{"formula": "monoclinic CaLa2YAs4", "sg": "P2/m", "xc": "r2SCAN+rVV10", "plasma frequency [eV]": 2.59, "rms Fermi velocity [×10⁵ m/s]": 3.37, "resistivity times mean free path [×10⁻¹⁶ Ω m²]": 26.9, "lowest plasma frequency [eV]": 2.46, "highest plasma frequency [eV]": 2.74, "resistivity times mean free path along best axis [×10⁻¹⁶ Ω m²]": 23.9}
{"formula": "triclinic C13H14Cl2N2O2RuS", "sg": "P-1", "xc": "r2SCAN+rVV10", "quadrupole coupling size (S) [MHz]": 37.1, "highest NQR line (S) [MHz]": 19.5}
{"formula": "tetragonal La2Au4GaSi3", "sg": "P-4m2", "xc": "hybrid DFT (HSE06)", "density of states within about 0.4 eV of the Fermi level [states/eV per atom]": 0.303}
{"formula": "triclinic C10H8Br2F2Sb2Ni", "sg": "P-1", "xc": "PBEsol+DMFT", "largest lasting moment of a d shell in the paramagnet [μB]": 0.874, "largest instantaneous moment of a d shell [μB]": 1.222, "mass enhancement of the quasiparticles": 2.492}
{"formula": "hexagonal CaY2Ag6", "sg": "P6/mmm", "case": "neutral H_i center, supercell of 27 atoms", "xc": "DFT (r2SCAN)", "largest shift of a host atom [Å]": 0.239}
{"formula": "tetragonal Rb3Sb2OCl10", "sg": "I4/mmm", "xc": "r2SCAN+rVV10", "mean Bader charge (Rb) [e]": 0.88, "mean Bader charge (Sb) [e]": 2.32, "mean Bader charge (O) [e]": -1.24, "mean Bader charge (Cl) [e]": -0.60}
{"formula": "tetragonal CdAg2TiS4", "sg": "I-4", "xc": "r2SCAN+D3(BJ)-ATM", "lowest optical phonon at the zone centre (negative if imaginary) [cm⁻¹]": 28.49, "mean electronic relative permittivity": 7.274, "long-wavelength refractive index (mean over directions)": 2.697}
{"formula": "hexagonal LaNi3Ga2", "sg": "P6/mmm", "xc": "DFT (r2SCAN)", "elastic constant (C11) [GPa]": 186, "elastic constant (C12) [GPa]": 80.7, "elastic constant (C13) [GPa]": 95.8, "elastic constant (C33) [GPa]": 228, "elastic constant (C44) [GPa]": 60.8}
{"formula": "tetragonal Sc4CS3", "sg": "I4/mmm", "xc": "r2SCAN+SOC", "formation energy [eV/atom]": -1.8}
{"formula": "rhombohedral VW4Se10", "sg": "R3m", "xc": "r2SCAN+rVV10", "magnetisation [T]": 0.037, "spin polarisation at Fermi level [%]": -48}
{"formula": "tetragonal TiSb2 (100) surface", "sg": "I4/mcm", "case": "Sb-terminated, with Ti beneath", "xc": "DFT (r2SCAN)", "outer atoms move out from slab middle (Sb) [Å]": 0.07}
{"formula": "Ta3AgAu2Zn6", "sg": "Cmmm", "xc": "hybrid DFT (HSE06)", "density of states within about 0.4 eV of the Fermi level [states/eV per atom]": 0.307, "shear modulus (Hill average) [GPa]": 51.48, "Young's modulus (Hill average) [GPa]": 137.2, "Poisson's ratio (Hill average)": 0.332, "longitudinal speed of sound in a polycrystal [km/s]": 4.057, "transverse speed of sound in a polycrystal [km/s]": 2.033}
{"formula": "monoclinic Na2Zn(OH)4", "sg": "P2_1/c", "xc": "DFT (r2SCAN)", "energy above hull [meV/atom]": 0.0, "cohesive energy [eV/atom]": 3.61, "density [g/cm³]": 2.85}
{"formula": "triclinic C13H18N4O2", "sg": "P-1", "xc": "r2SCAN+rVV10", "formation energy [eV/atom]": -0.2}
{"formula": "rhombohedral PdSi64", "sg": "R-3m", "xc": "DFT (r2SCAN)", "bulk over shear modulus": 1.45, "longitudinal sound speed [km/s]": 8.76, "transverse sound speed [km/s]": 5.26, "mean sound speed [km/s]": 5.82, "Debye temperature [K]": 637, "minimum lattice thermal conductivity [W/(m K)]": 1.5}
{"formula": "tetragonal La2Ni4ZnGe3", "sg": "P-4m2", "xc": "DFT (r2SCAN)", "electrons per atom (filled shells, Zn 3d)": 9.9, "band centre from the Fermi level (filled shells, Zn 3d) [eV]": -7.46, "electrons per atom (filled shells, Ge 4s)": 1.4, "band centre from the Fermi level (filled shells, Ge 4s) [eV]": -8.92, "electrons per atom (filled shells, Ge 4p)": 3.2, "band centre from the Fermi level (filled shells, Ge 4p) [eV]": -3.07}